Simulation summary

Q: What does r²SCAN give for MnTi$_{7}$O$_{16}$ (20-1) in P2$_{1}$/m (on: cation)?
A: The adsorption energy of H2O on a metal or metalloid ion is -0.98 eV, the adsorption energy of NH3 on a metal or metalloid ion is -1.48 eV and the adsorption energy of H2O on a metal or metalloid ion less that of NH3 is 0.50 eV.

Q: What does LDA give for Sr$_{2}$H$_{2}$O$_{2}$ClBr in P3m1?
A: The volume is 18 Å³ per atom.

Q: What does r²SCAN+rVV10 give for La$_{2}$RhSe in Cmcm?
A: The states at the Fermi level per eV per atom of its element (La 5d) is 0.99, the states at the Fermi level per eV per atom of its element (La 4f) is 0.11, the states at the Fermi level per eV per atom of its element (Rh 4d) is 0.32 and the states at the Fermi level per eV per atom of its element (Se 4p) is 0.077.

Task: estimate the r²SCAN result for BaLaPd$_{2}$Ga$_{2}$ in P-3m1 (remark: metallic, and in good metals electrons carry most of the heat).
Answer: bulk over shear modulus 5.49, longitudinal sound speed 3.31 km/s, transverse sound speed 1.27 km/s, mean sound speed 1.44 km/s, Debye temperature 146 K and minimum lattice thermal conductivity 0.38 W/(m K)